With HISS, we obtain for HfTi2V6Mn3 (Immm) a conventional cell volume (Z = 2) of 323.1 Å³.

With r²SCAN+rVV10, we obtain for C<sub>16</sub>H<sub>12</sub>Cl<sub>2</sub>O<sub>2</sub> (#2) a unit-cell volume (Z = 2) of 621.4 Å³.

Calculations on Y<sub>2</sub>Sc<sub>5</sub>InN<sub>8</sub> (#21) with SCAN yield a cell volume V of 396.7 Å³ and a number of formula units Z of 2.

With PET-OMat-S (machine-learned potential), we obtain for In<sub>2</sub>GaAlP<sub>4</sub> (#8) a cell volume V of 376.1 Å³, a number of formula units Z of 2 and a volume per atom of 23.51 Å³.

Calculations on vacancy-ordered double perovskite cesium hexaiodoplatinate(IV) with HSEsol yield a cell volume V of 1462 Å³ and a number of formula units Z of 4.

With r²SCAN+rVV10, we obtain for NiAg<sub>2</sub>In (#139) a volume of the unit cell (Z = 2) of 128.5 Å³.

Calculations on In<sub>2</sub>GaAs<sub>3</sub> (#156) with PBE+D3(BJ) yield a cell volume V of 161.4 Å³ and a number of atoms in the cell of 6.

Calculations on In<sub>4</sub>PSb<sub>3</sub> (#38) with DFT-PBEsol yield a volume of the conventional unit cell of 515.2 Å³ and a number of formula units Z of 2.

With r²SCAN+U, we obtain for AgCdCrF<sub>5</sub> (#47) a unit-cell volume (8 atoms) of 142.6 Å³ and a volume per atom of 17.83 Å³.

Calculations on MgSe<sub>2</sub> (#12) with DFT-r2SCAN (remark: doubtful: it relaxed to a cell whose proportions differ from the given one's by over 8%) yield a volume of the conventional unit cell of 148.2 Å³ and a number of atoms in the cell of 6.

Calculations on ordered FeZn<sub>0.5</sub>Hg<sub>0.5</sub>Sb<sub>2</sub> (#164) with MACE-MPA-0 (machine-learned potential) yield a unit cell volume (16 atoms) of 340.6 Å³ and a volume per atom of 21.29 Å³.

Calculations on RbTiBr3 (P63/mmc) with DFT-r2SCAN (remark: doubtful: it relaxed to a cell whose proportions differ from the given one's by over 8%) yield a unit cell volume of 309.4 Å³ and a number of atoms in the cell of 10.

Calculations on ScGa<sub>2</sub>AlO<sub>6</sub> (#146) with MACE-MPA-0+D3(BJ) (machine-learned potential) yield a conventional cell volume (hexagonal axes) of 297.6 Å³, a number of formula units Z of 3 and a volume per atom of 9.918 Å³.

Calculations on ordered Sc<sub>0.5</sub>In<sub>0.5</sub>YN<sub>2</sub> (#8) with DFT-r2SCAN yield a unit-cell volume of 214.6 Å³ and a number of atoms in the cell of 16.

With HSE12s, we obtain for Ta<sub>2</sub>GaC (#166) a volume of the conventional unit cell (hexagonal axes) of 172.2 Å³ and a number of atoms in the cell of 12.

Calculations on vacancy-ordered double perovskite rubidium hexachlorotitanate(IV) (#225) with MACE-MPA-0 (machine-learned potential) yield a unit cell volume (Z = 4) of 1088 Å³.

Calculations on SnSi5P6 (Cm) with rVV10 yield a unit-cell volume (Z = 2) of 528.5 Å³ and a volume per atom of 22.02 Å³.

With SCAN, we obtain for dicesium pentafluoroaluminate (#123) a conventional cell volume of 164.5 Å³, a number of formula units Z of 1 and a volume per atom of 20.56 Å³.

Calculations on Cd<sub>2</sub>SeS (#115) with PET-MAD-S 1.6 (machine-learned potential) yield a unit cell volume of 108.1 Å³, a number of formula units Z of 1 and a volume per atom of 27.04 Å³.

Calculations on CuGeSiP<sub>3</sub> (#8) with DFT-r2SCAN yield a volume of the conventional unit cell (12 atoms) of 221.6 Å³ and a volume per atom of 18.47 Å³.

With DFT-r2SCAN, we obtain for CdHgS2 (P3m1) a unit-cell volume (4 atoms) of 103.3 Å³ and a volume per atom of 25.82 Å³.

With r²SCAN+rVV10, we obtain for Ni<sub>6</sub>Cu<sub>5</sub>Al (#71) a unit cell volume of 260.9 Å³, a number of formula units Z of 2 and a volume per atom of 10.87 Å³.

With DFT-PBEsol, we obtain for YNi<sub>2</sub>Si<sub>2</sub> (#139) a volume of the unit cell (10 atoms) of 145.7 Å³.

Calculations on Li2Co3VO8 (R-3m) with PET-MAD-S 1.6 (machine-learned potential) yield a unit-cell volume (hexagonal axes, 42 atoms) of 382.2 Å³.